Calculated properties

According to r²SCAN + SOC, mobile electrons in monoclinic Zn2CdTe3 in Cc has a Seebeck coefficient α for a doping density of 1e+18/cm³ at 900 K of -362 μV/K, a Seebeck coefficient α for a doping density of 1e+19/cm³ at 900 K of -183 μV/K and a Seebeck coefficient α for a doping density of 1e+20/cm³ at 900 K of -107 μV/K.